DFT (r2SCAN) run on Ba2LaRuO6 [C2/m] finished: heat of formation = -2.7 eV/atom
DFT (r2SCAN) run on bixbyite In2O3 [Ia-3], Mo on In's site next to interstitial F (remark: Mo_In–F_i(+2) is lower with its parts further apart; F_i can rearrange into a lower defect) finished: pairing energy (energy released on pairing) for (Mo(In)–Fᵢ) (q = +2) formed from Mo(In) (q = +3) + Fᵢ (q = -1) = 1.24 eV